First-principles data

- CaSc$_{3}$Ni$_{8}$ (R3m): r2SCAN number of electrons in occupied 3d states per Sc atom 2.0, centre of gravity of the occupied Sc 3d states with respect to the Fermi energy -2.26 eV, number of electrons in occupied 3d states per Ni atom 8.9, centre of gravity of the occupied Ni 3d states with respect to the Fermi energy -1.96 eV
- Sr4Pd2Ag (Cm): r2SCAN number of electrons in occupied 4d states per Pd atom 9.7, centre of gravity of the occupied Pd 4d states with respect to the Fermi energy -2.69 eV, number of electrons in occupied 4d states per Ag atom 9.9, centre of gravity of the occupied Ag 4d states with respect to the Fermi energy -5.08 eV
- double perovskite NaLa$_{2}$TaO$_{6}$: r2SCAN (remark: without LO-TO splitting) top zone-centre optical mode 737 cm-1
- Rb$_{2}$Zn$_{3}$PtF$_{12}$ (R$\bar{3}$m): r²SCAN shifted to the HSE06 gap absorption threshold for vertical transitions at α = 1 μm⁻¹ 4.34 eV, calculated E$_{onset}$ − E$_{g}$ 0.31 eV, absorption threshold for vertical transitions at α = 10 μm⁻¹ 5.16 eV, linear absorption coefficient (direct transitions, 589 nm) 0.00 per μm, ideal solar cell efficiency for a 0.5 μm thick absorber with direct absorption only 0.0 %
- CaMg$_{14}$Sb (Amm2): r2SCAN volume per atom 23.5 Å³ per atom
- Sr$_{6}$(BP$_{4}$O$_{16}$)(PO$_{4}$) (I$\bar{4}$c2), evaluated at temperature T = 300 K: r2SCAN frequency at 50% cumulative lattice thermal conductivity for 100 nm grains 50 cm-1, frequency at 90% cumulative lattice thermal conductivity for 100 nm grains 409 cm-1
- Sc$_{2}$MnFeSi$_{2}$C (Cm): r2SCAN enthalpy of formation -0.60 eV per atom
- Ho2Pd2Pb (P4/mbm): r2SCAN Drude plasma frequency 4.38 eV, rms Fermi velocity ⟨v_F²⟩^(1/2) 5.75 ×10⁵ m/s, product of resistivity and mean free path 16.1 ×10⁻¹⁶ Ω m², minimum plasma frequency 3.74 eV, largest intraband plasma frequency 5.44 eV, electrical resistivity times electron mean free path (ρ·λ) for transport along the best axis 12.2 ×10⁻¹⁶ Ω m²
- Ti3SiC2 (P63/mmc), at 600 K: r2SCAN (remark: metallic, and in good metals electrons carry most of the heat; by r2SCAN, their part is 39 W/(m K) at 300 K; the lattice part leaves out scattering by electrons, so may be too high) a-axis lattice thermal conductivity 9.8 W/m·K, b-axis lattice thermal conductivity 9.8 W/m·K, κ$_{lat}$ (c axis) 7.2 W/m·K
- Ir$_{3}$AuSn$_{4}$(010) surface (Pmn2$_{1}$), slab: large: BEEF-vdW, on RPBE's structures BEEF-vdW hydrogen adsorption energy E$_{ads}$ -0.02 eV, BEEF-vdW sulfur adsorption energy E$_{ads}$ -0.16 eV, E$_{ads}$(H) − E$_{ads}$(S) (BEEF-vdW) 0.14 eV
- PdBe$_{2}$ (P6$_{3}$/mmc): r2SCAN volume per atom 10.0 Å³ per atom
- ZnTeO$_{4}$ (C2/c): r2SCAN enthalpy of formation -1.17 eV per atom
- ZrTi$_{5}$C$_{3}$ (C2/m): r2SCAN shear modulus μ 106 GPa, E-modulus 267 GPa, Poisson's coefficient ν 0.26, density 4.88 g/cc, bulk modulus (K) 185 GPa, Ranganathan–Ostoja-Starzewski anisotropy index 0.20
- FeSnSbO$_{6}$ (P4$_{2}$nm): r²SCAN+U shifted to the HSE06 gap ordinary index n$_{o}$ at 589 nm (E ⊥ c) 2.05, refractive index n$_{c}$ at 589 nm 2.15
- KSrNpCl6 (P-31c): r²SCAN+U magnitude of the spin contribution to the neptunium magnetic moment in the presence of SOC 3.58 μ_B, total spin mag. moment incl. SO coupling 3.88 μB per formula unit
- Fe$_{2}$AlB$_{2}$ (Cmmm): r2SCAN average interband ε₂ between 800 and 2500 nm 12
- crystalline HfNbC$_{2}$ in contact with a-ZrO$_{2}$, interfacial oxygen 4.5 nm⁻²: r2SCAN (remark: a learned potential made the glass; this method failed its lab check) effective work function 3.619 eV
- MoO$_{2}$ (10$\bar{1}$) [P2$_{1}$/c]/LaAlO$_{3}$ (0001) [R$\bar{3}$c]: r²SCAN+rVV10 with HSE06 band edges (remark: this method failed a lab check: a barrier's change between two metals on one substrate) E$_{c}$ − E$_{F}$ at the interface 2.45 eV, E$_{F}$ − E$_{v}$ at the interface 2.80 eV
- InGaAl4Sb4P2 (Cm): EV93 calculated bandgap 0.49 eV
- Zn3NiO4 (Cmmm): SCAN (remark: not the ground state) maximum atom-resolved spin moment 1.662 μ_B
- Rb$_{2}$KNpF$_{8}$ (I$\bar{4}$m2): r²SCAN+U magnitude of the spin contribution to the neptunium magnetic moment in the presence of SOC 1.69 μ_B, total spin mag. moment incl. SO coupling 1.89 μB per formula unit
- La2NiRuO6 (P21/c): r2SCAN largest local moment 1.57 μ_B, lowest energy among non-FM spin configurations, referenced to FM -11 meV per magnetic atom
- CsPdCl$_{3}$ (C2/m): PBEsol enthalpy of formation -1.17 eV per atom
- PdSO$_{4}$ (palladium(II) sulfate) (C2/c), interstitial copper atom: r²SCAN with HSE06 band edges (remark: further charges may be stable) zero-phonon line for hole capture in charge state 0 1.88 eV, reorganisation energy λ for hole capture by a centre of charge 0 0.68 eV, mean phonon energy ħω for hole capture at q = 0 71 meV, lower bound on the Huang–Rhys factor S for hole capture in charge state 0 9.5, classical energy barrier for hole capture by multiphonon emission at charge 0 0.53 eV, peak photon energy emitted if hole capture by the 0 charge state is radiative 1.20 eV